{"formula": "cubic ScCu4Ag", "sg": "F-43m", "xc": "r2SCAN", "reflectance at a wavelength of 450 nm [%]": 52, "reflectance at a wavelength of 550 nm [%]": 57, "reflectance at a wavelength of 633 nm [%]": 62, "reflectance at a wavelength of 650 nm [%]": 61}
{"formula": "orthorhombic V2WPd", "sg": "Cmmm", "xc": "r2SCAN", "reflectance at a wavelength of 450 nm [%]": 57, "reflectance at a wavelength of 550 nm [%]": 59, "reflectance at a wavelength of 633 nm [%]": 60, "reflectance at a wavelength of 650 nm [%]": 60}